PET-OMat-S (machine-learned potential) run on VTaO4 in Cmmm finished: unit cell volume (Z = 2) = 138.4 Å³
rev-vdW-DF2 run on GeBi4Te7 in P-3m1 finished: volume of the conventional unit cell = 400.2 Å³, number of formula units Z = 1